Simulation summary

When LaZn$_{2}$AsN (space group No. 63) is calculated with DFT (r2SCAN), the ω$_{p}$ is 5.04 eV, the √⟨v_F²⟩ is 10.8 ×10⁵ m/s, the interconnect figure of merit ρλ is 22.1 ×10⁻¹⁶ Ω m², the smallest principal plasma frequency is 1.49 eV, the maximum plasma frequency is 7.19 eV and the resistivity–mean free path product along the best axis is 11.0 ×10⁻¹⁶ Ω m².